Computed values

Crystal & Space group & System & Method & Remark & Result \\
\hline
C$_{20}$H$_{26}$Cl$_4$F$_2$N$_8$P$_4$ & P$\bar{1}$, No. 2 & - & r2SCAN with spin–orbit coupling & - & valence-band spin-splitting energy 0.00 meV; k-linear spin-splitting coefficient of the valence band 0.00 eV Å; conduction-band spin splitting 0.00 meV; conduction-band spin-splitting coefficient α 0.00 eV Å \\
K$_2$Ca$_6$Si$_4$O$_{15}$ & P2/c, No. 13 & Vac$_\text{O}$, site 4g at 0.29 0.49 0.99, in the growth that favours it most & r2SCAN with HSE06 band edges & further charges may be stable & E$_{form}$ (E$_F$ at midgap) 0.43 eV \\